DFT results

B3PW91 gives trigonal Zn₃Mg₃Se₅Te (space group #156) a conventional cell volume (Z = 1) of 310.0 Å³.
DFT-PBE predicts that monoclinic Ni₁₂PtPd₂ (space group #12) has a conventional cell volume (Z = 2) of 360.8 Å³.
PET-OMAD-S+D3(BJ) (machine-learned potential) gives orthorhombic strontium yttrium oxide (SrY₂O₄) (space group #63) a conventional cell volume of 398.8 Å³ and a number of atoms in the cell of 28.
DFT-r2SCAN gives monoclinic AuAgTa₁₀ (space group #12) a conventional cell volume (24 atoms) of 427.1 Å³ and a volume per atom of 17.80 Å³.
DFT-PBEsol predicts that Ca2MoO5 (space group C2) has a conventional cell volume of 236.7 Å³ and a number of formula units Z of 2.
DFT-PBEsol predicts that YScGaN3 (space group P3m1) has a conventional cell volume of 69.59 Å³ and a number of atoms in the cell of 6.
DFT-r2SCAN predicts that tetragonal AlBeRe₂ (space group #99) has a conventional cell volume of 52.00 Å³ and a number of formula units Z of 1.
DFT-r2SCAN predicts that tetragonal Ti₃ScC₃N (space group #129) has a conventional cell volume of 167.2 Å³ and a number of formula units Z of 2.